crystal; space group; method; result
NH4InI4; I41/a; r2SCAN+rVV10; calculated lowest direct energy gap with spin–orbit effects 2.22 eV
MgV₄AlC₂; P6̄m2; DFT (r2SCAN); E_form -0.5 eV atom⁻¹
AcMn₃Ga₄O₁₂; Im3̄; hybrid DFT (HSE06); "calculated smallest valence-to-conduction band separation at the same k-point 4.32 eV; calculated electronic band gap Eg with SOC included 4.24 eV"
In₃GaPSb₃; Pm; SevenNet-l3i5 (machine-learned potential); atomic volume 32 Å3/atom